DFT results

| Compound | Symmetry | Method | Result |
|---|---|---|---|
| cubic IrMoTa2 | Fm-3m | r2SCAN meta-GGA | unit cell volume (16 atoms) 260.2 Å³ |
| TaWCN | Pmm2 | DFT (PBE) | unit cell volume (Z = 1) 43.25 Å³ |
| Al5As4Sb | I-4m2 | GFN1-xTB (tight binding) | unit cell volume 447.8 Å³; number of formula units Z 2; volume per atom 22.39 Å³ |
| Bi4Si5CO18 | Pm | HSE06 hybrid DFT | unit cell volume (28 atoms) 378.0 Å³ |
| Ag10Te4SeS | C2 | r2SCAN meta-GGA | unit cell volume (32 atoms) 825.6 Å³ |
| orthorhombic rhenium(VII) oxide (Re2O7) | P2_12_12_1 | optB86b-vdW | unit cell volume 1040 Å³; number of formula units Z 8 |
| monoclinic Ga2Ge2O7 | C2/m | SevenNet-0 (machine-learned potential) | unit cell volume (22 atoms) 257.8 Å³; volume per atom 11.72 Å³ |
| orthorhombic La3Ge2Cl | Immm | r2SCAN meta-GGA | unit cell volume (12 atoms) 357.6 Å³; volume per atom 29.80 Å³ |
| tetragonal WBaK2O5 | P4/n | DFT (PBE) | unit cell volume (Z = 2) 315.4 Å³; volume per atom 17.52 Å³ |
| monoclinic Sn2Zn2As3N | C2 | r2SCAN meta-GGA | unit cell volume 346.7 Å³; number of formula units Z 2 |
| Cu2Ga2STe3 | P1 | MACE-MPA-0 (machine-learned potential) | unit cell volume 207.0 Å³; number of formula units Z 1 |
| monoclinic IrNaSeS | Cm | SCAN+rVV10 | unit cell volume (8 atoms) 148.4 Å³ |